{"formula": "Mo2Ta2W3", "sg": "#166", "xc": "r2SCAN meta-GGA", "number of 5d electrons per tantalum atom in filled states": 3.9, "EF-referenced center of mass of the occupied Ta 5d partial DOS [eV]": -2.48, "number of 5d electrons per tungsten atom in filled states": 4.9, "EF-referenced center of mass of the occupied W 5d partial DOS [eV]": -2.64, "number of 4d electrons per molybdenum atom in filled states": 5.3, "EF-referenced center of mass of the occupied Mo 4d partial DOS [eV]": -2.51}
{"formula": "C2TaY", "sg": "#166", "xc": "r2SCAN meta-GGA", "mean atomic volume [A^3/atom]": 13.2}
{"formula": "Ag3BaGa", "sg": "#74", "xc": "r2SCAN meta-GGA", "partial DOS of Ba 5d states at EF per eV and Ba atom": 0.58, "partial DOS of Ag 4d states at EF per eV and Ag atom": 0.045, "partial DOS of Ga 4s states at EF per eV and Ga atom": 0.057, "partial DOS of Ga 4p states at EF per eV and Ga atom": 0.58}
{"formula": "InS2Sc", "sg": "#166", "case": "S monovacancy (VS), growth conditions most conducive to defect formation", "xc": "r2SCAN with HSE06 band edges", "midgap formation energy [eV]": 1.82}
{"formula": "Al4HfNi2Sc", "sg": "#38", "xc": "r2SCAN meta-GGA", "interband contribution to ε2 at 0.5 eV": 19, "interband contribution to ε2 at 0.75 eV": 21, "interband contribution to ε2 at 1 eV": 31, "interband contribution to ε2 at 1.25 eV": 38, "interband contribution to ε2 at 1.5 eV": 36, "interband contribution to ε2 at 2 eV": 21}
{"formula": "B4Ir3Rh3Sc2", "sg": "#10", "xc": "r2SCAN meta-GGA", "number of 3d electrons per scandium atom in filled states": 1.8, "EF-referenced center of mass of the occupied Sc 3d partial DOS [eV]": -2.32, "number of 4d electrons per rhodium atom in filled states": 8.2, "EF-referenced center of mass of the occupied Rh 4d partial DOS [eV]": -3.71, "number of 5d electrons per iridium atom in filled states": 7.8, "EF-referenced center of mass of the occupied Ir 5d partial DOS [eV]": -4.13}
{"formula": "CrLa6O12", "sg": "#148", "xc": "r2SCAN meta-GGA", "mean atoms-in-molecules (AIM) basin volume for La [Å^3]": 18.9, "mean atoms-in-molecules (AIM) basin volume for Cr [Å^3]": 6.3, "mean atoms-in-molecules (AIM) basin volume for O [Å^3]": 14.8}
{"formula": "AlBiIrO6", "sg": "#163", "case": "300 K", "xc": "r2SCAN meta-GGA", "third-order force as a percentage of the second-order force for classical thermal displacements": 14, "percent of heat-carrying phonon scattering due to four-phonon processes": 8, "percentage of κ_lat carried by phonon coherences": 7}